Calculations on Ti4GaAlO2 (P-6m2) with r2SCAN yield an average imaginary part of the interband relative permittivity (800–2500 nm) of 31.